formula	space group	functional	remark	bulk/shear modulus ratio	longitudinal speed of sound [km s⁻¹]	shear wave velocity [km s⁻¹]	Debye sound velocity v$_D$ [km s⁻¹]	Debye temperature T$_D$ [K]	minimum lattice thermal conductivity κ$_{min}$ [W m-1 K-1]
SrNi$_4$Sb$_{12}$	Im$\bar{3}$	r2SCAN meta-GGA	metallic, and in good metals electrons carry most of the heat	2.47	4.02	2.06	2.31	240	0.55